formula & symmetry & method & result \\
\hline
Na2BaH4 & Cmcm & r2SCAN+rVV10 & electric field gradient (EFG) Vzz at sodium nuclei -1.26 ×10²¹ V/m²; ηQ(Na) 0.56; Na quadrupolar coupling magnitude 3.18 MHz; highest nuclear quadrupole resonance frequency of sodium 1.67 MHz; electric field gradient (EFG) Vzz at barium nuclei -2.34 ×10²¹ V/m²; ηQ(Ba) 0.09 \\
YCoO3 & Pnma & r2SCAN+U & electric field gradient (EFG) Vzz at yttrium nuclei -6.59 ×10²¹ V/m²; ηQ(Y) 0.12; electric field gradient (EFG) Vzz at cobalt nuclei -1.47 ×10²¹ V/m²; ηQ(Co) 0.88; Co quadrupolar coupling magnitude 14.9 MHz; highest nuclear quadrupole resonance frequency of cobalt 2.93 MHz \\
Li₃BaMnN₃ & R-3, #148 & r2SCAN & electric field gradient (EFG) Vzz at lithium nuclei 0.118 ×10²¹ V/m²; ηQ(Li) 0.64; Li quadrupolar coupling magnitude 0.114 MHz; highest nuclear quadrupole resonance frequency of lithium 0.061 MHz; electric field gradient (EFG) Vzz at barium nuclei -13.2 ×10²¹ V/m²; ηQ(Ba) 0.00 \\
HfZr2Cu4Si4 & Immm & r2SCAN & electric field gradient (EFG) Vzz at hafnium nuclei 7.23 ×10²¹ V/m²; ηQ(Hf) 0.94; Hf quadrupolar coupling magnitude 589 MHz; highest nuclear quadrupole resonance frequency of hafnium 114 MHz; electric field gradient (EFG) Vzz at zirconium nuclei 2.16 ×10²¹ V/m²; ηQ(Zr) 0.39 \\
Cs₂U₃RuO₁₂ & R-3m, #166 & r2SCAN & electric field gradient (EFG) Vzz at cesium nuclei 0.91 ×10²¹ V/m²; ηQ(Cs) 0.27; Cs quadrupolar coupling magnitude 0.075 MHz; highest nuclear quadrupole resonance frequency of cesium 0.016 MHz; electric field gradient (EFG) Vzz at ruthenium nuclei 8.42 ×10²¹ V/m²; ηQ(Ru) 0.01 \\
BaRhIrGe₂ & I-4m2, #119 & r2SCAN & electric field gradient (EFG) Vzz at barium nuclei -12.7 ×10²¹ V/m²; ηQ(Ba) 0.00; Ba quadrupolar coupling magnitude 72.7 MHz; highest nuclear quadrupole resonance frequency of barium 36.4 MHz; ηQ(Rh) 0.00 \\
Li₂Ti₂(PO₄)₃ & Pbcn, #60 & r2SCAN+U & electric field gradient (EFG) Vzz at lithium nuclei 0.131 ×10²¹ V/m²; ηQ(Li) 0.80; Li quadrupolar coupling magnitude 0.127 MHz; highest nuclear quadrupole resonance frequency of lithium 0.070 MHz; electric field gradient (EFG) Vzz at titanium nuclei -5.43 ×10²¹ V/m²; ηQ(Ti) 0.24 \\
Co₇Ni & Fm-3m, #225 & r2SCAN & electric field gradient (EFG) Vzz at nickel nuclei 0.00 ×10²¹ V/m² \\